We ran r2SCAN meta-GGA on NiPd4Al5 (P4/mmm) and found that its V/N is 13.7 Å³ per atom.